First-principles data

GeRhTa [Pnma, #62] was studied in r²SCAN, where its volume of the unit cell (Z = 4) equals 182.8 Å³.
Within r²SCAN, BaK2O4Si [Pmn21, #31] is found to have a conventional cell volume of 271.7 Å³ and a number of atoms in the cell of 16.
Within r2SCAN+rVV10, AgCl6Nb [P1, #1] is found to have a unit cell volume of 204.9 Å³ and a number of atoms in the cell of 8.
In2PSb [P-4m2, #115] was studied in PBE+D3, where its unit cell volume equals 123.3 Å³ and its number of formula units Z equals 1.
Within BLYP, MoO9W2 [P-3m1, #164] is found to have a volume of the unit cell (Z = 1) of 173.0 Å³.
barite (barium sulphate) was studied in HSEsol, where its unit cell volume (24 atoms) equals 338.6 Å³.
Within r²SCAN, Sr3SnO4 [Pca21] is found to have a unit-cell volume of 566.1 Å³, a number of formula units Z of 4 and a volume per atom of 17.69 Å³.
Within r2SCAN+rVV10, Rb5AmO4 [Pmmn] is found to have a volume of the unit cell (20 atoms) of 498.4 Å³.
BaHf2O6Sr [Imm2, #44] was studied in vdW-DF-C09, where its unit cell volume equals 280.3 Å³, its number of formula units Z equals 2 and its volume per atom equals 14.02 Å³.
Within r2SCAN+D3(BJ), SSe3SnZr [P3m1, #156] is found to have a volume of the unit cell of 151.3 Å³ and a number of atoms in the cell of 6.
Within HSE, In15IrO24 [R-3] is found to have a unit cell volume (hexagonal axes) of 1547 Å³ and a number of formula units Z of 3.
FrAgS [Cmcm] was studied in GGA-PBEsol, where its cell volume equals 409.0 Å³ and its number of formula units Z equals 4.
Within r²SCAN, Nd4HfTi3O14 [R-3m] is found to have a cell volume (hexagonal axes, 66 atoms) of 846.8 Å³.
Within r²SCAN, Al2AsInP2 [Imm2, #44] is found to have a cell volume of 273.8 Å³ and a number of atoms in the cell of 12.
CN5Ta5W [P3m1, #156] was studied in HSE, where its cell volume V equals 128.1 Å³ and its number of formula units Z equals 1.
Within r2SCAN+rVV10, Ga2Ge3Bi5 [P1] is found to have a volume of the conventional unit cell of 2316 Å³ and a number of formula units Z of 8.